DFT results

Interstitial N in Hf3O3N2 [Cm] was studied in r2SCAN with HSE06 band edges, where its emission linewidth at 300 K for electron capture by the 0 charge state equals 0.71 eV. Within r2SCAN with HSE06 band edges, Sm on Pt's site in BaSm2PtO5 [P4/mbm] is found to have a FWHM at 300 K of the luminescence from hole capture by a centre of charge 0 of 0.74 eV. Within r2SCAN with HSE06 band edges, F on O's site in BaCu2O2 [I41/amd] is found to have a FWHM at 300 K of the luminescence from hole capture by a centre of charge 0 of 0.46 eV. N on C's site in MgB12C2 [Imma] was studied in r2SCAN with HSE06 band edges, where its FWHM at 300 K of the luminescence from hole capture by a centre of charge 0 equals 0.43 eV. The Ca_{Al} defect in dicalcium aluminate [Fmmm] (8g site at (0.32, 0, 0)) was studied in r2SCAN with HSE06 band edges (remark: further charges may be stable), where its emission linewidth at 300 K for electron capture by the 0 charge state equals 0.80 eV. The Hᵢ defect in shcherbinaite (vanadium pentoxide) was studied in HSE, where its FWHM at 300 K of the luminescence from hole capture by a centre of charge 0 equals 0.68 eV. Within r2SCAN+rVV10 with HSE06 band edges, the Va_{Y} defect in Rb₂ScTe₄Y [P2/m] (remark: further charges may be stable) is found to have an emission linewidth at 300 K for electron capture by the -2 charge state of 0.31 eV. Within r2SCAN with HSE06 band edges, O on As's site in GaAl3As4 [P-43m] is found to have a FWHM at 300 K of the luminescence from hole capture by a centre of charge 0 of 0.40 eV. Within r2SCAN with HSE06 band edges, the Hoᵢ defect in fergusonite holmium tantalate [C2/c] is found to have a FWHM at 300 K of the luminescence from hole capture by a centre of charge +2 of 0.50 eV.